Calculated properties

Task: estimate the r2SCAN result for the point defect Se_In in a-In2O3 (mean over sites) (remark: the same calculation in HSE06 failed its lab check; a learned potential made the glass).
Answer: transition level above valence band (+3/+2) 0.56 eV, transition level above valence band (+2/+1) -0.13 eV, transition level above valence band (+1/0) 2.20 eV and transition level above valence band (+3/+1) 0.21 eV

Q: What does r2SCAN+rVV10 give for NaSn2Cl5 (space group Pnnm, No. 58)?
A: The highest phonon frequency is 282 cm-1, the highest longitudinal phonon frequency at gamma is 282 cm-1, the mean phonon frequency is 131 cm-1, the Debye temperature of the mean phonon frequency is 250 K, the widest phonon gap is 0 cm-1 and the zero point energy is 24.3 meV/atom.

Task: estimate the r2SCAN result for MnCuGa (space group Imma, No. 74).
Answer: formation energy -0.16 eV per atom

Q: What does r2SCAN give for Sr2Zn5Ge (space group Cmcm, No. 63)?
A: The mean Bader charge (Sr) is 1.35 e, the mean Bader charge (Zn) is -0.31 e and the mean Bader charge (Ge) is -1.16 e.

Task: estimate the r2SCAN result for ZrBeCd (space group Cmcm).
Answer: states at the Fermi level 0.36 per eV per atom

Q: What does r2SCAN+rVV10 shifted to the HSE06 gap give for C12H11FeNO5S (space group P-1, No. 2)?
A: The onset of direct absorption at 1 per μm is 3.93 eV, the theoretical onset above band gap is 0.02 eV, the onset of direct absorption at 10 per μm is 4.07 eV, the direct absorption at 589 nm is 0.00 per μm and the efficiency of an ideal solar cell 0.5 μm thick by direct absorption is 0.1 %.

Task: estimate the r2SCAN result for MgTaN2 (space group P4/mmm, No. 123).
Answer: formation energy -1.27 eV per atom

Q: What does r2SCAN+U give for KCo4(PO4)3 (space group Pnnm)?
A: The electron density of states mass is 21 m_e, the effective density of conduction states at 300 K is 2.4e+21 per cm³, the distance to the next conduction band of its spin is 0.00 eV, the distance to the conduction bottom of the other spin is 0.50 eV, the hole mass is 15 m_e and the hole density of states mass is 5.4 m_e.

Task: estimate the r2SCAN+rVV10 result for Ba2BiInS5 (space group Cmc21, No. 36) (at 300 K).
Answer: median free path (heat carriers) 21 nm, median speed (heat carriers) 1.8 km/s and median lifetime (heat carriers) 12 ps

Q: What does r2SCAN give for Ba8AgGa2 (space group C2/m, No. 12)?
A: The log moment slope with log volume is 1.30 and the hydrostatic bulk modulus is 13.5 GPa.

Q: What does r2SCAN give for ordered Hf1.5Zr0.5N (space group C2/m, No. 12)?
A: The absorption of a small sphere in water (400 to 700 nm) is 17 μm²/μm³ and the absorption of a small sphere in water (700 to 1350 nm) is 7.3 μm²/μm³.

Q: What does r2SCAN + SOC give for electrons in Y3Ag3SnS8 (space group R-3m) (remark: The undoped crystal's own electrons and holes change the coefficient by 10 μV/K or more up to 10¹⁹ per cm³ at 600 K and up to 10¹⁹ at 900 K, and the second set's often at heavier doping and lower temperature too. Those values hang on the gap, and on giving electrons and holes the same relaxation time. r2SCAN usually makes a gap too narrow. HSE06 gives these bands a gap of 1.05 eV)?
A: The Seebeck coefficient at 900 K (doping 1e+18 per cm³) is -56 μV/K, the Seebeck coefficient at 900 K (doping 1e+19 per cm³) is -173 μV/K, the Seebeck coefficient at 900 K (doping 1e+20 per cm³) is -200 μV/K and the Seebeck coefficient at 900 K (doping 1e+21 per cm³) is -45 μV/K.

Q: What does r2SCAN+rVV10 give for rhombohedral tetracesium lead hexabromide?
A: The bulk over shear modulus is 1.79, the longitudinal sound speed is 2.38 km/s, the transverse sound speed is 1.35 km/s, the mean sound speed is 1.50 km/s, the Debye temperature is 129 K and the minimum lattice thermal conductivity is 0.23 W/(m K).

Q: What does r2SCAN + SOC give for Rb2KGaCl6 (space group P-3m1, No. 164)?
A: The valence spin splitting is 0.00 meV, the valence spin splitting coefficient α is 0.00 eV Å, the conduction spin splitting is 0.00 meV and the conduction spin splitting coefficient α is 0.00 eV Å.

Task: estimate the r2SCAN+rVV10 with HSE06 band edges result for the point defect Se_Br in thorium nitride bromide (space group P4/nmm, No. 129) (in the growth that favours it most) (remark: further charges may be stable).
Answer: formation energy with Fermi level in mid gap 0.27 eV

Q: What does r2SCAN+rVV10 give for ordered Mg0.5Zn0.5GeAs2 (space group Pc, No. 7)?
A: The net magnetic moment is 0.00 μB per atom.